First-principles data

## NbS2 (niobium disulfide) in #160
DFT (PBE) results
total magnetic moment: 0.00 μB/formula unit

## TiCo2Ge in #225
HSE06 hybrid DFT results
remark: doubtful
total spin moment: 2.0 μB per formula unit

## Cu3O4 in #128
r2SCAN+U results
net magnetic moment: 0.00 μB/formula unit

## CoAu5Sn2 in #6
DFT (PBEsol) results
remark: another spin order may be lower
total magnetic moment: 0.69 μB/formula unit

## LaInO in #129
r2SCAN meta-GGA results
magnetic moment per formula unit: 0.00 μB

## Zn4Te3Se in P-4m2
r2SCAN+rVV10 results
net magnetic moment: 0.00 μB per formula unit

## Na2PdTe in #194
r2SCAN meta-GGA results
magnetic moment: 0.00 μB per formula unit

## La2WN2 in #129
r2SCAN meta-GGA results
magnetic moment per formula unit: 0.00 μB

## 24R-SiC in R3m
r2SCAN+rVV10 results
total magnetic moment: 0.00 μB per formula unit

## RbK2CrO3 in #12
r2SCAN meta-GGA results
magnetic moment: 0.00 μB per formula unit

## WOs in #51
r2SCAN meta-GGA results
total magnetic moment: 0.00 μB per formula unit

## Lu3Au3Bi4 in #220
HSE06 hybrid DFT results
total spin moment: 0.00 μB per formula unit

## rock-salt titanium carbide in #225
r2SCAN+rVV10 results
total magnetization per formula unit: 0.00 Bohr magnetons

## Ag10CoNi in #139
PBEsol+SOC results
remark: another spin order may be lower
total magnetic moment per formula unit: 1.95 μB

## α-ThSi2-type strontium disilicide
r2SCAN meta-GGA results
net magnetic moment: 0.00 μB/formula unit

## SrCoPdO6 in #163
r2SCAN meta-GGA results
remark: another spin order may be lower
net magnetic moment: 3.00 μB/formula unit

## VPd3Ni2Si3 in #38
DFT (PBE) results
remark: another spin order may be lower
magnetic moment per formula unit: 1.22 μB

## Ac2NiCoO6 in I4/m
r2SCAN+U results
net moment per formula unit: 5.0 μB

## Ni4CuAg2 in Cmcm
r2SCAN meta-GGA results
remark: another spin order may be lower
magnetic moment: 2.60 μB per formula unit

## Gd3GaO6 in Cmc21
r2SCAN meta-GGA results
total magnetization per formula unit: 0.00 Bohr magnetons

## La2YRh in #62
r2SCAN meta-GGA results
total spin moment: 0.53 μB per formula unit

## Zr2Nb3C4O in #166
r2SCAN meta-GGA results
magnetic moment per formula unit: 0.00 μB

## Bi2NpMoO8 in #12
r2SCAN+U results
net moment: 3.0 μB/formula unit

## CrS (chromium(II) sulfide) in #14
r2SCAN meta-GGA results
net magnetic moment: 0.00 μB/formula unit